Calculated properties

crystal & symmetry & theory & result \\
\hline
MgAg7Al4 & P-3m1 & DFT-r2SCAN & ⟨V$_{Bader}$⟩(Mg) 5.6 Å^3; ⟨V$_{Bader}$⟩(Ag) 20.7 Å^3; ⟨V$_{Bader}$⟩(Al) 12.1 Å^3 \\
WRu & Pm$\bar{3}$m & PBEsol+DMFT & maximum long-time d-shell magnetic moment in the paramagnetic phase 0.370 μ_B; instantaneous d-shell moment (maximum over sites) 1.564 μ_B; mass enhancement m*/m 1.284 \\